1. MgVBr₄ (space group P2/m): HSE theoretical least direct gap 4.34 eV
2. simple cubic Bi (space group Pm-3m): WC density of states within about 0.2 eV of the Fermi level 0.538 states/eV per atom, mean Fermi velocity 17.16 10⁵ m/s
3. RaTeO3 (space group P21/m): r²SCAN field gradient Vzz (Ra) -13.9 ×10²¹ V/m², field gradient's asymmetry (Ra) 0.20, field gradient Vzz (Te) -41.9 ×10²¹ V/m², field gradient's asymmetry (Te) 0.04
4. tetragonal BaZrN₂(001)/tetragonal Bi₂O₂Te(103): r2SCAN+rVV10 with HSE06 band edges valence offset (film less substrate) -0.11 eV
5. Cu₂InGaO₄ (space group Pmma): r2SCANh theoretical band gap 1.65 eV
6. KC₆HO₄Cl₂·2H₂O (space group P2₁/c): r2SCAN+rVV10 bulk over shear modulus 2.02, longitudinal sound speed 4.31 km/s, transverse sound speed 2.35 km/s, mean sound speed 2.63 km/s, Debye temperature 347 K, minimum lattice thermal conductivity 0.99 W/(m K)
7. In₃GaPSb₃ (space group R3m), substitutional tellurium on the phosphorus site, substituted fraction x = 1/4: r²SCAN lattice constant a 4.506 Å, lattice constant c 43.86 Å, mean distance from the doped site to its 4 nearest neighbours 2.953 Å, change in volume per atom 3.048 %
8. Zr₂Ta₃Fe (space group R3̄m): r²SCAN Neel temperature 303 K, mean field temperature 393 K, magnon bandwidth 154 meV, slowest magnon speed 41 km/s
9. Ba₉Nb₂O(CN₂)N₈ (space group P1̄): r²SCAN hydrostatic bulk modulus 59.5 GPa
10. Li₃CoO₃ (space group P1̄): HSE sizes of the largest moments within atomic spheres (Co) 2.83 μB, sizes of the largest moments within atomic spheres (O) 0.32 μB
11. yttrium hypocarbide (space group Fd3̄m): r²SCAN electrons outside the atoms per formula unit 0.32
12. C₁₇H₁₁CoN₃O₄ (space group Pc): r2SCAN+rVV10 electrons per atom (filled shells, Co 3d) 7.2, band centre from the valence band top (filled shells, Co 3d) -1.85 eV, electrons per atom (filled shells, C 2p) 2.5, band centre from the valence band top (filled shells, C 2p) -5.81 eV, electrons per atom (filled shells, O 2p) 4.7, band centre from the valence band top (filled shells, O 2p) -4.08 eV